First-principles data

We ran DFT-r2SCAN on CSTe<sub>2</sub>Y<sub>4</sub> (P2/m, no. 10) and found that its hull distance is 15 meV atom⁻¹, its cohesive energy (E<sub>coh</sub>) is 5.49 eV/atom, its DOS(E<sub>F</sub>) is 0.33 per eV per atom, its bare Sommerfeld coefficient is 6.24 mJ/(mol K²), its ρ<sub>calc</sub> is 5.71 g/cc and its formation energy E<sub>f</sub> calculated with spin–orbit coupling (SOC) is -1.532 eV/atom.